DFT results

## GaSnAsO6 (space group P312)
DFT-r2SCAN results
magnetic moment: 0.00 μB/formula unit

## HfNbC2 (space group R3m)
DFT-r2SCAN results
magnetic moment: 0.00 μB/formula unit

## Ba2HfS4 (space group I4/mmm)
DFT-r2SCAN results
net moment: 0.00 μB/formula unit

## Mn2AuC (space group C2/m)
HSE12 results
remark: another spin order may be lower
M_tot per f.u.: 7.0 μB

## BaYb2NiO5 (space group Immm)
optPBE-vdW results
remark: 4f moments left out; other calculations of this phase find no net moment
net magnetic moment: 1.40 μB per formula unit

## ScHf3N (space group P3m1)
DFT-r2SCAN results
net moment per formula unit: 0.00 μB

## KEuNb2O6 (space group Imm2)
DFT-r2SCAN results
remark: the magnetic order is undecided
magnetic moment per formula unit: 6.78 μB

## Ra3Sc2O6 (space group I4/mmm)
DFT-r2SCAN results
net moment per formula unit: 0.00 μB

## Li2CdSiS4 (space group I-42m)
r²SCAN+rVV10 results
total spin moment: 0.00 μB per formula unit

## RuCo (space group Pm-3m)
BLYP results
remark: another spin order may be lower
net moment: 1.64 μB/formula unit

## LaZnAl3As4O (space group P3m1)
DFT-PBEsol results
total magnetic moment: 0.00 μB per formula unit

## Ba2VO4 (space group P21/c)
DFT-HSE06 results
remark: the magnetic order is undecided
magnetic moment: 1.00 μB/formula unit

## VMn2Cd (space group Cmmm)
r²SCAN+rVV10 results
remark: doubtful; another spin order may be lower
total spin moment per formula unit: 4.91 μB

## Hf3ZrO8 (space group I-42m)
r²SCAN+rVV10 results
total spin moment: 0.00 μB/formula unit

## orthorhombic CuGeO3
HSE03 results
remark: not the ground state
net magnetic moment: 1.0 μB per formula unit

## LaIn2GaN4 (space group I-42m)
DFT-r2SCAN results
net magnetic moment: 0.00 μB per formula unit